With r2SCAN with HSE06 band edges, we obtain for Cu2HfTe2S (#12) a p-type doping limit above the VBM of -0.59 eV and an n-type doping limit (E_CBM − E_F) of 0.15 eV. With r2SCAN with HSE06 band edges, we obtain for CdSiAsP (#9) a p-type doping limit above the VBM of -0.17 eV and an n-type doping limit (E_CBM − E_F) of 0.13 eV. Calculations on InAsSe3 (#36) with r2SCAN+rVV10 with HSE06 band edges yield a p-type doping limit above the VBM of 0.03 eV and an n-type doping limit (E_CBM − E_F) of 0.30 eV. Calculations on SrTiO3 (R-3c) with r2SCAN with HSE06 band edges (remark: By its imaginary polar vibration the perfect crystal would distort at 0 K, and these numbers are for the undistorted form) yield a p-type doping limit above the VBM of 1.08 eV and an n-type doping limit (E_CBM − E_F) of -1.18 eV. With r2SCAN with HSE06 band edges, we obtain for YBiO3 (Pnma) a p-type doping limit above the VBM of 0.46 eV. Calculations on ν-samarium borate with r2SCAN with HSE06 band edges (remark: only lower bounds) yield a p-type doping limit above the VBM of 1.29 eV.